Simulation summary

PtAl3 in P2_1/m; DFT (r2SCAN); Pt 5d orbital occupancy per atom 9.0; occupied Pt 5d band center relative to the Fermi level -4.90 eV; Al 3p orbital occupancy per atom 2.1; occupied Al 3p band center relative to the Fermi level -4.24 eV
ScMg3Ir8 in P3m1; DFT (r2SCAN); plasma frequency ω_p 3.95 eV; rms electron group velocity at E_F 4.16 ×10⁵ m/s; ρ_0λ product 13.8 ×10⁻¹⁶ Ω m²; smallest principal plasma frequency 3.43 eV; ħω_p (max) 4.19 eV; figure of merit ρλ along the optimal transport axis 12.7 ×10⁻¹⁶ Ω m²